| crystal | symmetry | case | functional | result |
|---|---|---|---|---|
| Y3Fe4Ge4 | C2/m | - | DFT-r2SCAN | total magnetic moment per atom 0.00 μ_B/atom |
| CaCrF₄ | #140 | for T = 300 K | r2SCAN+U | third- to second-order force ratio F_3/F_2 in percent at classical thermal displacements 20; four-phonon percentage of the total scattering rate of heat-carrying phonons 10; coherence contribution to lattice thermal conductivity in percent 10 |
| Ti₂SiMoC₄ | #12 | - | rMS-RPBEl | D(E) averaged from about 0.2 eV below to about 0.2 eV above E_F 0.296 states/eV per atom |
| LaYGaAl | #216 | - | DFT-r2SCAN | average La Bader charge 1.08 e; average Y Bader charge 1.44 e; average Ga Bader charge -1.27 e; average Al Bader charge -1.25 e |